Computed values

r2SCAN+rVV10 run on amorphous AgGeTe (atomic ratio Ag:Ge:Te = 13:16:71) (remark: a learned potential made the glass) finished: specific mass = 6.09 g/cm^3
r2SCAN+rVV10 run on Co2BPSe6 (space group No. 146) finished: volumetric mass density = 5.57 g/cm^3, energy relative to competing phases = -13 meV per atom, atomisation energy per atom = 3.93 eV/atom
r2SCAN+rVV10 run on CaAl(HPO4)(PO4)·2H2O (space group P21) finished: volumetric mass density = 2.38 g/cm^3, energy relative to competing phases = 35 meV per atom, atomisation energy per atom = 5.01 eV/atom
HSE06 run on Ca6RhCu3Zn2As6 (space group No. 189) finished: volumetric mass density = 4.97 g/cm^3, energy relative to competing phases = 63 meV per atom
r2SCAN+rVV10 run on Bi5O7I (space group C2/m) finished: volumetric mass density = 8.76 g/cm^3
r2SCAN+rVV10 run on ZnCrTiSe3S (space group No. 129) finished: volumetric mass density = 5.20 g/cm^3, energy relative to competing phases = 272 meV per atom, atomisation energy per atom = 3.92 eV/atom, electronic density of states at the Fermi level N(EF) = 0.22 per eV per atom
r2SCAN run on AgRuVO6 (space group C2/c) finished: volumetric mass density = 5.76 g/cm^3
r2SCAN+rVV10 run on amorphous Sn24.3In8.1Al2.8O64.9 (remark: a learned potential made the glass) finished: gravimetric density = 6.486 g/cm^3, Young's modulus = 123.433 GPa, cation coordination number (mean) = 5.721, mean bond distance = 2.070 Å, formation energy = -1.856 eV/atom
r2SCAN+rVV10 run on AgCd2GaSe2S2 (space group No. 8) finished: volumetric mass density = 5.26 g/cm^3, energy relative to competing phases = 84 meV per atom, atomisation energy per atom = 3.14 eV/atom
r2SCAN run on Zr8CN2 (space group No. 12) finished: volumetric mass density = 6.45 g/cm^3, energy relative to competing phases = 80 meV per atom, atomisation energy per atom = 6.58 eV/atom, electronic density of states at the Fermi level N(EF) = 0.42 per eV per atom
r2SCAN run on Pt2CuIn (space group No. 123) finished: volumetric mass density = 15.31 g/cm^3, nearest-neighbor distance averaged over all atoms = 2.766 Å, a-axis length = 4.040 Å, c-axis lattice parameter = 3.779 Å, average nearest-neighbor distance at the 12-coordinate Cu site = 2.796 Å
r2SCAN+rVV10 run on GdBi3O6 (space group No. 52) finished: volumetric mass density = 8.75 g/cm^3, energy relative to competing phases = 16 meV per atom, atomisation energy per atom = 4.86 eV/atom